Computed values

formula, symmetry, system, method, result
MgSnF₆, Fm3̄m, -, r²SCAN+rVV10+SOC, average volume per atom 15.1 Å3/atom
ZrV₂Al₅, I4/mmm, -, DFT (r2SCAN), CIELAB lightness 78; CIE 1976 a* coordinate 0.00; CIE 1976 b* coordinate 2; chroma (C*_ab) 2
HfZr3Zn8, P3m1, -, DFT (r2SCAN), average volume per atom 16.5 Å3/atom
Ga₂BiSb, I4̄2d, -, r²SCAN+rVV10, "abs. cross section per particle volume (small sphere in water, 400–700 nm) 9.6 μm²/μm³; abs. cross section per particle volume (small sphere in water, 700–1350 nm) 2.6 μm²/μm³"
paraelectric CsH₂PO₄, -, -, MS2, elastic constant C33 33.7 GPa; elastic constant C44 10.9 GPa; elastic constant C66 6.2 GPa
Fe2Pd9Ag, P4/mmm, -, DFT (r2SCAN), J_s 0.63 T; DOS spin polarization at E_F -52 %
ScTaO₄, Pnc2, "scandium antisite on the tantalum site, at the allowed chemical potentials that minimize its formation energy", r²SCAN with HSE06 band edges, defect formation energy at mid-gap 0.54 eV
Cs₂KRhF₆, Fm3̄m, n-type conduction, HSE06 + SOC, S at carrier concentration 1e+18 cm⁻³ and T = 600 K -777 μV/K; S at carrier concentration 1e+19 cm⁻³ and T = 600 K -578 μV/K; S at carrier concentration 1e+20 cm⁻³ and T = 600 K -380 μV/K; S at carrier concentration 1e+21 cm⁻³ and T = 600 K -183 μV/K
tetragonal GeO₂, -, interstitial hydrogen paired with a gallium atom occupying a germanium lattice site, hybrid DFT (HSE06), "pair binding energy (p-type limit, E_F = E_v, > 0 is attractive) 0.37 eV; pair binding energy (E_F = E_v + E_g/2, > 0 is attractive) 0.60 eV; pair binding energy (n-type limit, E_F = E_c, > 0 is attractive) 0.60 eV; pair binding energy (neutral pair from neutral constituents, > 0 is attractive) 4.11 eV"
Ba₈Ga₂Sn, C2/m, -, DFT (r2SCAN), main component V_zz of the EFG tensor at Ga -4.15 ×10²¹ V/m²; Ga quadrupolar asymmetry parameter η_Q 0.74; magnitude of C_Q(Ga) 17.2 MHz; highest-frequency Ga NQR line 9.34 MHz; main component V_zz of the EFG tensor at Sn 8.24 ×10²¹ V/m²; Sn quadrupolar asymmetry parameter η_Q 0.92
WRu₃CoSi₅ (110) surface, P4mm, film thickness 4.1 Å, HISS, calculated energy gap 0.00 eV
YNiSi, P4/nmm, -, PET-OMat-S (machine-learned potential), elastic constant C44 53.82 GPa; VRH Poisson's ratio 0.276; longitudinal sound speed in the polycrystalline material 5.503 km/s; v_t (polycrystal) 3.062 km/s; Debye temperature from elastic wave velocities 389.7 K